First-principles data

r²SCAN+U predicts that potassium cobalt oxide (K2CoO2) [P2_1/c] has a 46 component of the elastic stiffness tensor in Voigt notation of 3.5 GPa. r2SCAN gives Ti3Zn4Ga2 [C2/m] a 44 component of the elastic stiffness tensor in Voigt notation of 90.8 GPa, a 55 component of the elastic stiffness tensor in Voigt notation of 80.3 GPa, a 66 component of the elastic stiffness tensor in Voigt notation of 89.1 GPa, a 15 component of the elastic stiffness tensor in Voigt notation of -8.3 GPa, a 25 component of the elastic stiffness tensor in Voigt notation of -4.2 GPa and a 35 component of the elastic stiffness tensor in Voigt notation of -14.3 GPa. r2SCAN gives Zr3Si [I4/mmm] (remark: elastically unstable) a 11 component of the elastic stiffness tensor in Voigt notation of 134 GPa, a 12 component of the elastic stiffness tensor in Voigt notation of 136 GPa, a 13 component of the elastic stiffness tensor in Voigt notation of 69.3 GPa, a 33 component of the elastic stiffness tensor in Voigt notation of 163 GPa, a 44 component of the elastic stiffness tensor in Voigt notation of 63.3 GPa and a 66 component of the elastic stiffness tensor in Voigt notation of 92.7 GPa. r²SCAN+rVV10 gives C13H15BrO3 [P21] a 11 component of the elastic stiffness tensor in Voigt notation of 19.9 GPa, a 12 component of the elastic stiffness tensor in Voigt notation of 9.2 GPa, a 13 component of the elastic stiffness tensor in Voigt notation of 9.9 GPa, a 22 component of the elastic stiffness tensor in Voigt notation of 15.4 GPa, a 23 component of the elastic stiffness tensor in Voigt notation of 10.0 GPa and a 33 component of the elastic stiffness tensor in Voigt notation of 19.6 GPa. r²SCAN+rVV10 gives C6H4N2O4 [P2_1/c] a 11 component of the elastic stiffness tensor in Voigt notation of 25.4 GPa, a 12 component of the elastic stiffness tensor in Voigt notation of 15.5 GPa, a 13 component of the elastic stiffness tensor in Voigt notation of 14.3 GPa, a 22 component of the elastic stiffness tensor in Voigt notation of 21.8 GPa, a 23 component of the elastic stiffness tensor in Voigt notation of 12.6 GPa and a 33 component of the elastic stiffness tensor in Voigt notation of 17.2 GPa. r2SCAN predicts that CuAlGe [F-43m] has a 11 component of the elastic stiffness tensor in Voigt notation of 135 GPa, a 12 component of the elastic stiffness tensor in Voigt notation of 85.0 GPa and a 44 component of the elastic stiffness tensor in Voigt notation of 58.4 GPa. r2SCAN gives LaCsP4O12 [P2_1] a 44 component of the elastic stiffness tensor in Voigt notation of 30.5 GPa, a 55 component of the elastic stiffness tensor in Voigt notation of 21.4 GPa, a 66 component of the elastic stiffness tensor in Voigt notation of 24.3 GPa, a 15 component of the elastic stiffness tensor in Voigt notation of 2.6 GPa, a 25 component of the elastic stiffness tensor in Voigt notation of 7.5 GPa and a 35 component of the elastic stiffness tensor in Voigt notation of -0.7 GPa. r²SCAN+U gives bismuth magnesium iron oxide (BiMg2FeO6) [R3] a 11 component of the elastic stiffness tensor in Voigt notation of 285 GPa, a 12 component of the elastic stiffness tensor in Voigt notation of 115 GPa, a 13 component of the elastic stiffness tensor in Voigt notation of 97.0 GPa, a 33 component of the elastic stiffness tensor in Voigt notation of 258 GPa, a 44 component of the elastic stiffness tensor in Voigt notation of 84.7 GPa and a 14 component of the elastic stiffness tensor in Voigt notation of 5.0 GPa.